{"compound": "PtSSe", "space_group": "P2_1/m, no. 11", "system": "sheet, 3-layer", "method": "PBE+D3(BJ)", "energy of cleavage [J/m²]": 0.63}
{"compound": "Ge2TeSe", "space_group": "Pmc2_1, no. 26", "system": "sheet, 3-layer", "method": "rev-vdW-DF2", "energy of cleavage [J/m²]": 0.44}
{"compound": "NbO2 (niobium dioxide)", "space_group": "P6_3/mmc, no. 194", "system": "sheet, 3-layer", "method": "DFT-LDA", "energy of cleavage [J/m²]": 0.12}
{"compound": "Bi4S3Se3", "space_group": "C2/m", "system": "sheet, 1 layer", "method": "PBE+D3(BJ)", "energy of cleavage [J/m²]": 0.36}
{"compound": "MgPb3I8", "space_group": "P2/m, no. 10", "system": "sheet, 2-layer", "method": "PET-OMat-S+D3(BJ) (machine-learned potential)", "energy of cleavage [J/m²]": 0.20}
{"compound": "SnSSe", "space_group": "P-3m1, no. 164", "system": "sheet, 3-layer", "method": "PBE+D3(BJ)", "energy of cleavage [J/m²]": 0.35}
{"compound": "Hf4PtS8Se2", "space_group": "Cm", "system": "sheet, 1 layer", "method": "PBE+D3(BJ)", "energy of cleavage [J/m²]": 0.41}
{"compound": "4H-tin disulfide", "system": "sheet, 2-layer", "method": "SevenNet-l3i5+D3(BJ) (machine-learned potential)", "energy of cleavage [J/m²]": 0.33}
{"compound": "MoReS4", "space_group": "Cm, no. 8", "system": "sheet, 2-layer", "method": "optB88-vdW", "energy of cleavage [J/m²]": 0.49}
{"compound": "Ta2PdS6", "space_group": "C2/m, no. 12", "system": "sheet, 2-layer", "method": "PBE+D3(BJ)", "energy of cleavage [J/m²]": 0.54}
{"compound": "BAs", "space_group": "P63/mmc", "system": "sheet, 4 layers", "method": "vdW-DF-cx", "remark": "doubtful", "energy of cleavage [J/m²]": 0.40}
{"compound": "NiSe (nickel selenide)", "space_group": "P4/nmm, no. 129", "system": "sheet, 4-layer", "method": "DFT-LDA", "energy of cleavage [J/m²]": 0.62}